Calculated properties

* Ca3Ga2Al4 (C2/m): DFT-r2SCAN elastic modulus c11 107 GPa, elastic modulus c12 24.9 GPa, elastic modulus c13 22.7 GPa, elastic modulus c22 132 GPa, elastic modulus c23 31.9 GPa, elastic modulus c33 87.7 GPa
* MnIn2SbO8 (Cmmm): r2SCAN+U elastic modulus c44 47.2 GPa, elastic modulus c55 111 GPa, elastic modulus c66 27.6 GPa
* Cr2NiIr (P4/mmm): DFT-r2SCAN elastic modulus c11 291 GPa, elastic modulus c12 141 GPa, elastic modulus c13 144 GPa, elastic modulus c33 344 GPa, elastic modulus c44 177 GPa, elastic modulus c66 172 GPa
* TiZn16 (Cmcm): DFT-r2SCAN elastic modulus c11 140 GPa, elastic modulus c12 78.1 GPa, elastic modulus c13 79.4 GPa, elastic modulus c22 120 GPa, elastic modulus c23 73.8 GPa, elastic modulus c33 147 GPa
* CaScCu2Ge2 (P-3m1): DFT-r2SCAN elastic modulus c11 191 GPa, elastic modulus c12 44.0 GPa, elastic modulus c13 45.4 GPa, elastic modulus c33 96.1 GPa, elastic modulus c44 39.9 GPa, elastic modulus c14 7.5 GPa
* NaPTeO5 (P-1): DFT-r2SCAN elastic modulus c11 53.1 GPa, elastic modulus c12 21.0 GPa, elastic modulus c13 28.4 GPa, elastic modulus c22 162 GPa, elastic modulus c23 17.3 GPa, elastic modulus c33 100 GPa
* laurionite-type lead hydroxyiodide: DFT-r2SCAN elastic modulus c44 10.5 GPa, elastic modulus c55 10.5 GPa, elastic modulus c66 9.7 GPa
* Sr2Ag3Ga (Pmm2): DFT-r2SCAN elastic modulus c44 14.0 GPa, elastic modulus c55 19.6 GPa, elastic modulus c66 15.9 GPa
* LaMnRhGe2 (I-4m2): DFT-r2SCAN elastic modulus c11 182 GPa, elastic modulus c12 67.2 GPa, elastic modulus c13 74.8 GPa, elastic modulus c33 166 GPa, elastic modulus c44 72.0 GPa, elastic modulus c66 60.1 GPa
* ZnTiSiO5 (Cc): DFT-r2SCAN elastic modulus c44 53.2 GPa, elastic modulus c55 69.8 GPa, elastic modulus c66 83.1 GPa, elastic modulus c15 16.0 GPa, elastic modulus c25 -8.2 GPa, elastic modulus c35 -10.0 GPa
* RbSmO2 (R-3m): DFT-r2SCAN elastic modulus c11 183 GPa, elastic modulus c12 53.8 GPa, elastic modulus c13 35.5 GPa, elastic modulus c33 135 GPa, elastic modulus c44 30.7 GPa, elastic modulus c14 5.2 GPa
* Sr5Ag2N (Fmmm): r2SCAN+rVV10 (remark: elastically unstable) elastic modulus c11 61.7 GPa, elastic modulus c12 17.5 GPa, elastic modulus c13 18.1 GPa, elastic modulus c22 24.4 GPa, elastic modulus c23 6.7 GPa, elastic modulus c33 55.7 GPa
* Sn3TeS8 (R-3m): r2SCAN+rVV10 elastic modulus c11 119 GPa, elastic modulus c12 36.1 GPa, elastic modulus c13 11.3 GPa, elastic modulus c33 28.8 GPa, elastic modulus c44 8.8 GPa, elastic modulus c14 3.4 GPa
* C6H7NO3 (P21/m): r2SCAN+rVV10 elastic modulus c11 35.0 GPa, elastic modulus c12 3.7 GPa, elastic modulus c13 14.9 GPa, elastic modulus c22 23.1 GPa, elastic modulus c23 6.0 GPa, elastic modulus c33 42.0 GPa
* cadmium diphosphide (P2_1/c): DFT-r2SCAN elastic modulus c46 4.8 GPa
* KPb (I41/acd): DFT-r2SCAN elastic modulus c11 20.7 GPa, elastic modulus c12 8.7 GPa, elastic modulus c13 8.0 GPa, elastic modulus c33 26.4 GPa, elastic modulus c44 9.0 GPa, elastic modulus c66 8.9 GPa
* Zr3IrAu2Al3 (P-62m): DFT-r2SCAN elastic modulus c11 233 GPa, elastic modulus c12 98.9 GPa, elastic modulus c13 122 GPa, elastic modulus c33 230 GPa, elastic modulus c44 99.3 GPa
* CaSc2Zr3N6 (C2/m): DFT-r2SCAN elastic modulus c11 426 GPa, elastic modulus c12 102 GPa, elastic modulus c13 107 GPa, elastic modulus c22 438 GPa, elastic modulus c23 114 GPa, elastic modulus c33 418 GPa
* SrAgGe2O6 (C2/c): DFT-r2SCAN elastic modulus c46 -12.8 GPa
* TlBi2Cl7 (P-1): r2SCAN+rVV10 elastic modulus c45 -3.0 GPa, elastic modulus c46 1.9 GPa, elastic modulus c56 0.1 GPa
* ZnIn2Se2S2 (P1): r2SCAN+rVV10 elastic modulus c24 -5.1 GPa, elastic modulus c25 -0.1 GPa, elastic modulus c26 -0.5 GPa, elastic modulus c34 -5.4 GPa, elastic modulus c35 0.0 GPa, elastic modulus c36 0.1 GPa
* Mn2O3 (C2/c): r2SCAN+U elastic modulus c11 353 GPa, elastic modulus c12 113 GPa, elastic modulus c13 122 GPa, elastic modulus c22 207 GPa, elastic modulus c23 101 GPa, elastic modulus c33 255 GPa
* Ba2Zn(BO3)2 (C2/m): DFT-r2SCAN elastic modulus c11 136 GPa, elastic modulus c12 106 GPa, elastic modulus c13 24.5 GPa, elastic modulus c22 270 GPa, elastic modulus c23 61.8 GPa, elastic modulus c33 103 GPa
* Co2O(PO4) (C2/c): r2SCAN+U elastic modulus c11 251 GPa, elastic modulus c12 110 GPa, elastic modulus c13 198 GPa, elastic modulus c22 184 GPa, elastic modulus c23 113 GPa, elastic modulus c33 240 GPa